Formula	Symmetry	System	Functional	Refractive index	Optical anisotropy Δn	measured
HfO4Zn2	#12	-	r²SCAN, of the electrons alone, at long wavelengths	1.974	0.085	-
sylvite (potassium chloride)	-	after r2SCAN+rVV10 structural relaxation	r²SCAN+rVV10 with independent particles and G0W0's gap, at 589 nm	1.49	0.000	refractive index 1.49 (at 1064 nm)